Computed values

Rb2Ba3Ta2W2O15 [P-3m1] by r2SCAN meta-GGA => conventional cell volume 353.3 Å³, number of formula units Z 1, volume per atom 14.72 Å³
AsO₆TeTl [P-31c] by r2SCAN meta-GGA => conventional cell volume 278.8 Å³, number of atoms in the cell 18